Ta6Rh5Ir (space group Immm) was studied in r²SCAN, where its real part of the dielectric function at 633 nm equals 9.6 and its imaginary part of the relative permittivity at 633 nm equals 22. Within r²SCAN, TiMnSi (space group P-62m) is found to have a d ln M/d ln V of 1.45 and a bulk modulus (K) of 124 GPa. Within HSE06, Ge2SO3 (space group P2_1) is found to have an electron effective mass m* of 0.45 m₀. Nb2V2C3 (space group C2/m) was studied in r²SCAN, where its ΔHf equals -0.66 eV atom⁻¹. Rb2NaErF6 (space group Fm-3m) was studied in HSE06 (remark: 4f levels left out), where its calculated energy gap equals 8.89 eV. Within r²SCAN, Ti6CuAl5 (space group Cmmm) is found to have a bulk modulus B0 of 117 GPa. Tb4Ga2O9 (space group P2_1/c) (temperature: 300) was studied in Boltzmann equation in PET-OMat, on a structure that the potential relaxed and DFT didn't, where its ratio of coherences' conductivity κC to total lattice thermal conductivity at 300 K (Boltzmann equation, machine-learned force field) equals 28.00 %, its relative weight of the four-phonon channel in the scattering of phonons that carry heat, from MLIP-based Boltzmann transport at 300 K equals 7.0 %, its κ-weighted median phonon MFP (MLIP, BTE, 300 K) equals 35.6 nm, its 300 K lattice thermal conductivity (LTC) along a from the Peierls–Boltzmann equation using a machine-learned potential equals 2.08 W/m·K, its bb component of the lattice thermal conductivity tensor at 300 K (BTE with MLIP force constants) equals 1.75 W/m·K and its MLIP-based BTE lattice thermal conductivity along c at 300 K equals 1.59 W/m·K. YScAg4 (space group C2/m) was studied in HSE06, where its cell volume per atom equals 20.2 Å^3/atom.